crystal; symmetry; theory; result
BaLa₃Zn₂; P4mm, #99; DFT-r2SCAN; "cell volume 200.3 Å³; number of formula units Z 1"
Nb₃W₆TaMo₂; Immm, #71; DFT-PBEsol; "cell volume 387.0 Å³; number of formula units Z 2; volume per atom 16.13 Å³"